Calculations on rhombohedral BiFeO3 (R3c) (at 5 GPa) with PBEsol yield a maximum local spin moment of 3.645 μ_B. Experiment gives BiFeO3 (perovskite, R3c) at ambient pressure an ordered moment of 3.7 μB (for Fe, neutron diffraction).
With PBE+U, we obtain for GdCu2Sn2 (P4/nmm, #129) a maximum local spin moment of 6.940 μ_B.
Calculations on CaMgFe4O8 (Pmn21, #31) with r2SCAN yield a maximum local spin moment of 4.080 μ_B.
With PBE, we obtain for Nb2Fe21C6 (Fm-3m, #225) a maximum local spin moment of 2.470 μ_B.